Computed values

compound  symmetry  system  theory  result
VS₂H  R3m, No. 160  in the unit cell of NbS₂H  HSE06+D3(BJ)  bulk modulus K 33 GPa
FeBe₂Y₂Si₂O₁₀  P2₁/c, No. 14  -  r²SCAN+U  Y-site Vzz 7.44 ×10²¹ V/m²; EFG asymmetry (Y) 0.57; Be-site Vzz -0.30 ×10²¹ V/m²; EFG asymmetry (Be) 0.05; magnitude of the Be quadrupole coupling constant 0.386 MHz; Be NQR frequency ν_NQR (highest line) 0.193 MHz